Computed values

crystal; space group; method; result
Co6PtNi; No. 123; PBE+rVV10L; "unit cell volume (Z = 1) 91.42 Å³; volume per atom 11.43 Å³"
TiSn7O16; Cmmm; DFT-r2SCAN; cell volume V (48 atoms) 570.2 Å³
Cs3MnCl5; No. 140; r2SCAN+U; "unit cell volume 1276 Å³; number of formula units Z 4"
Li2SnO3; No. 15; DFT-PBE; "unit-cell volume 243.0 Å³; number of atoms in the cell 24; volume per atom 10.13 Å³"